Computed values

1. Zn2MnTaO6 (P1): r2SCAN+U elastic modulus c24 24.3 GPa, elastic modulus c25 -5.9 GPa, elastic modulus c26 12.2 GPa, elastic modulus c34 27.9 GPa, elastic modulus c35 -13.7 GPa, elastic modulus c36 2.0 GPa
2. Mo2Pd8Cu (C2/m): r²SCAN elastic modulus c11 303 GPa, elastic modulus c12 173 GPa, elastic modulus c13 117 GPa, elastic modulus c22 258 GPa, elastic modulus c23 173 GPa, elastic modulus c33 304 GPa